formula  symmetry  functional  effective mass of conduction electrons within the a–b plane [mₑ]  electron effective mass me* along the c direction [mₑ]
Na4Sc3MoO8  R-3m, No. 166  r2SCAN+U  1.3  2.4